Simulation summary

Within DFT (r2SCAN), Y$_{4}$Ga$_{6}$Al$_{7}$ (space group Im$\bar{3}$m) is found to have a T$_{c}$ (μ* = 0.10) of 0.90 K and a T$_{c}$ (μ* = 0.16) of 0.15 K.

Within DFT (r2SCAN), GdCu$_{2}$Sn$_{2}$ (space group P4/nmm) is found to have a worst-axis resistivity scaling figure of merit ρ$_{0}$ × λ of 29.0 ×10⁻¹⁶ Ω m².

Within r2SCAN+D3(BJ)-ATM, C$_{13}$H$_{10}$N$_{4}$O$_{5}$ (space group C2) (+3% biaxial strain in the (010) plane) is found to have a m$_{e}$* of 3.93 mₑ.

Cr3Ge (space group Pm-3n) (-4.5% biaxial strain in the (111) plane, other dimensions held) was studied in DFT (r2SCAN), where its lowest zone-center optical phonon frequency (negative if imaginary) equals 185.0 cm⁻¹.

The Ta$_{Sc}$ defect in Sc$_{2}$IrAl (space group Fm$\bar{3}$m) (1 in 16) was studied in GAM, where its N(E) within ~0.4 eV of E$_{F}$ equals 0.536 states/eV per atom.

Sc6As2TeS3 (space group C2/m) was studied in DFT (r2SCAN), where its number of 3d electrons per scandium atom in filled states equals 1.9, its Sc 3d-band center vs. E$_{F}$ (occupied states) equals -3.31 eV, its number of 4s electrons per arsenic atom in filled states equals 1.6, its As 4s-band center vs. E$_{F}$ (occupied states) equals -11.59 eV, its number of 4p electrons per arsenic atom in filled states equals 4.1 and its As 4p-band center vs. E$_{F}$ (occupied states) equals -3.42 eV.

MnPdO$_{4}$ (space group P2$_{1}$/c) was studied in DFT (r2SCAN), where its enthalpy of formation equals -1.24 eV atom⁻¹.

ScIrIn$_{5}$ (space group P4/mmm) was studied in DFT (r2SCAN), where its elastic modulus c$_{11}$ equals 148 GPa, its elastic modulus c$_{12}$ equals 46.5 GPa, its elastic modulus c$_{13}$ equals 66.2 GPa, its elastic modulus c$_{33}$ equals 127 GPa, its elastic modulus c$_{44}$ equals 31.2 GPa and its elastic modulus c$_{66}$ equals 27.7 GPa.

Li$_{3}$TaTe$_{4}$ (space group P$\bar{4}$3m) was studied in DFT (PBEsol), where its lowest zone-center optical phonon frequency (negative if imaginary) equals 26.71 cm⁻¹, its relative permittivity ε$_{r}$ (electronic contribution, averaged over directions) equals 4.454, its isotropically averaged refractive index n(λ → ∞) equals 2.110 and its birefringence (n$_{e}$ − n$_{o}$) equals 0.000.

Ta$_{2}$O$_{5}$ (space group Pmmn) was studied in r2SCAN+SOC, where its valence-band spin splitting Δ$_{v}$ equals 0.00 meV, its valence-band spin-splitting coefficient α equals 0.00 eV Å, its CB spin splitting equals 0.00 meV and its conduction-band spin-splitting constant α equals 0.00 eV Å.

BaPdPtAl$_{2}$ (space group P4/nmm) was studied in DFT (r2SCAN), where its average Bader charge of Ba equals 1.24 e, its average Bader charge of Pd equals -1.58 e, its average Bader charge of Pt equals -2.77 e and its average Bader charge of Al equals 1.55 e.

Within DFT (r2SCAN), La$_{5}$YGa$_{6}$ (space group Cmmm) is found to have a 400–700 nm absorption cross section per volume of a sphere in water in the small-particle limit of 15 μm²/μm³ and a 700–1350 nm absorption cross section per volume of a sphere in water in the small-particle limit of 3.2 μm²/μm³.

Within DFT (r2SCAN), RuPt2Al4 (space group R-3m) is found to have a computed band gap with SOC of 0.00 eV.

Within DFT (r2SCAN), Ca2AgAu3Sn4 (space group P-4m2) is found to have an electronic density of states N(E$_{F}$) with SO coupling of 0.36 per eV per atom.

PdP$_{2}$O$_{6}$ (space group Pmna) (at 300 K) was studied in DFT (r2SCAN), where its phonon frequency at 50% of cumulative κ$_{lat}$ (grain size 100 nm) equals 93 cm⁻¹ and its phonon frequency at 90% of cumulative κ$_{lat}$ (grain size 100 nm) equals 222 cm⁻¹.

LaPdPtIn (space group P$\bar{6}$m2) was studied in DFT (r2SCAN), where its elastic modulus c$_{11}$ equals 160 GPa, its elastic modulus c$_{12}$ equals 93.0 GPa, its elastic modulus c$_{13}$ equals 66.5 GPa, its elastic modulus c$_{33}$ equals 123 GPa and its elastic modulus c$_{44}$ equals 32.3 GPa.